First-principles data

crystal & symmetry & system & observed & method & remark & result \\
\hline
Ca3La2Y2 & Cmmm & - & - & r2SCAN & - & nearest-neighbour La–La distance 3.29 Å; Ca–La nearest-neighbor distance 3.59 Å; nearest-neighbour Ca–Ca distance 3.70 Å; nearest-neighbour Y–Y distance 3.70 Å \\
tetragonal La$_{2}$CuZn & P4/mmm & - & - & r2SCAN & - & intensity reflection coefficient at 450 nm 55 %; intensity reflection coefficient at 550 nm 58 %; intensity reflection coefficient at 633 nm 56 %; intensity reflection coefficient at 650 nm 57 % \\
monoclinic LiHfF$_{5}$ & C2/c & - & - & HSE06 & - & calculated E$_{g}$^dir 9.32 eV; calculated band gap in the presence of spin-orbit coupling 9.21 eV; calculated minimum vertical band gap in the presence of SOC 9.23 eV \\
monoclinic In$_{3}$Se$_{2}$S$_{2}$ & C2/m & (001) biaxial strain, ε = -3% & - & r2SCAN & without LO-TO splitting & highest-frequency Γ mode without LO–TO splitting 249 cm-1 \\
HgS & P3m1 & - & HgS (red HgS, P3121): band gap = 2.1 eV & r2SCAN+SOC & doubtful: the gap is so narrow that the bands may be crossed or inverted & calculated direct gap E$_{g}$,dir 0.075 eV \\
zinc-blende AlP & F-43m & on the r2SCAN structure & smallest direct gap = 3.58 eV (zincblende, 300 K) & G₀W₀@HSE06 & - & calculated E$_{g}$^dir 4.61 eV \\
monoclinic CuAl$_{5}$Te$_{8}$ & C2 & T/K = 600 & - & r2SCAN+rVV10 & - & frequency ω at which the normalized cumulative κ$_{L}$ of 100 nm grains reaches 50% 39 cm-1; frequency ω at which the normalized cumulative κ$_{L}$ of 100 nm grains reaches 90% 83 cm-1 \\
orthorhombic C$_{8}$H$_{3}$F$_{2}$NO & P2$_{1}$2$_{1}$2$_{1}$ & - & - & r2SCAN+rVV10 shifted to the HSE06 gap & - & absorption threshold for vertical transitions at α = 1 μm⁻¹ 4.31 eV; calculated absorption onset energy minus bandgap 0.50 eV; absorption threshold for vertical transitions at α = 10 μm⁻¹ 4.40 eV; α$_{direct}$ at λ = 589 nm 0.00 per μm; ideal solar cell efficiency for a 0.5 μm thick absorber with direct absorption only 0.1 % \\
rhombohedral MgHg$_{5}$Se$_{6}$ & R3 & - & - & r2SCAN & - & formation energy from the elements -0.43 eV atom⁻¹ \\
Ag6InSb & P4/mmm & - & - & r2SCAN & - & volume per atom 18.9 Å³/atom \\
cubic GaAl$_{3}$N$_{4}$ & P$\bar{4}$3m & - & - & r2SCAN shifted to the HSE06 gap & - & absorption threshold for vertical transitions at α = 10 μm⁻¹ 5.39 eV; α$_{direct}$ at λ = 589 nm 0.00 per μm; ideal solar cell efficiency for a 0.5 μm thick absorber with direct absorption only 0.0 % \\
orthorhombic Sr$_{3}$In$_{4}$Pb & Cmcm & (100) slab, outermost layer Sr$_{3}$In$_{4}$Pb, subsurface Sr$_{3}$In$_{4}$Pb & - & r2SCAN & - & surface energy γ 0.71 J m-2 \\
tetragonal Zr$_{2}$PdBe$_{2}$ & P4/mbm & - & - & r2SCAN & - & width of the photon-energy range with hyperbolic dispersion 0.00 eV; mean imaginary dielectric constant ε₂ due to interband transitions at wavelengths of 800 to 2500 nm 37 \\
hexagonal Hf$_{2}$ZnN & P6$_{3}$/mmc & at 4.5 GPa & - & r2SCAN & - & volume change -2.733 % \\
ZnGe14Si17 & Pm & - & - & r2SCAN & - & ρλ along the worst axis 875 ×10⁻¹⁶ Ω m² \\
Sb$_{2}$SSe$_{2}$ & - & two-dimensional (2D) nanosheet & - & optB88-vdW & - & E$_{vac}$ − E$_{CBM}$ 5.08 eV \\
hexagonal FrSnSb & P6$_{3}$mc & - & - & r2SCAN+rVV10 & - & n-type DOS effective mass 0.19 m₀; conduction band effective density of states N$_{c}$ at 300 K 2.1e+18 cm⁻³; energy separation between the two lowest conduction bands 0.45 eV; valence-band hole effective mass 0.21 m₀; valence-band density-of-states effective mass 0.68 m₀; N$_{v}$ at 300 K 1.4e+19 cm⁻³ \\
orthorhombic Zr$_{2}$FeSi & Amm2 & - & - & r2SCAN & - & V$_{zz}$(Fe) 4.58 ×10²¹ V/m²; EFG asymmetry parameter η at the Fe site 0.80; V$_{zz}$(Si) 0.76 ×10²¹ V/m²; EFG asymmetry parameter η at the Si site 0.50 \\
rhombohedral AlSiP & R3m & mobile holes (h⁺) & - & r2SCAN with spin–orbit coupling & - & maximum PF/τ at 300 K 8.3 ×10¹⁰ W/(m K² s); maximum PF/τ at 600 K 20 ×10¹⁰ W/(m K² s); maximum PF/τ at 900 K 34 ×10¹⁰ W/(m K² s) \\
triclinic AgCuPdO$_{2}$ & P1 & - & - & r2SCAN & - & maximum local magnetic moment 0.56 μB; spontaneous magnetization 0.00 T; modulus of the electron spin polarization P(E$_{F}$) 0.00 % \\
La2Pt3AuGe4 & P-4m2 & - & - & r2SCAN & - & shear modulus 44.6 GPa; Young's modulus E 120 GPa; Poisson's ratio ν 0.35; density 11.3 g/cm^3; bulk modulus of elasticity 129 GPa; A$_{U}$ 0.43 \\
Ca5As8 & C2/m & - & - & r2SCAN+rVV10 & - & n-type DOS effective mass 0.99 m₀; conduction band effective density of states N$_{c}$ at 300 K 2.5e+19 cm⁻³; energy separation between the two lowest conduction bands 0.17 eV; valence-band hole effective mass 0.45 m₀; valence-band density-of-states effective mass 0.55 m₀; N$_{v}$ at 300 K 1e+19 cm⁻³ \\
NbPd2Pt & Pmmn & - & - & r2SCAN & metallic, and in good metals electrons carry most of the heat & K/G 2.98; longitudinal wave speed c$_{L}$ 4.95 km s⁻¹; shear-wave speed c$_{s}$ 2.38 km s⁻¹; average sound speed v$_{avg}$ 2.68 km s⁻¹; Debye characteristic temperature 320 K; minimum lattice thermal conductivity κ$_{min}$ 0.87 W/mK \\
hexagonal BaSrIn$_{2}$Sn$_{2}$ & P6$_{3}$/mmc & - & - & r2SCAN & - & interband contribution to ε$_{2}$ at 3 eV 15; interband contribution to ε$_{2}$ at 5 eV 5.8 \\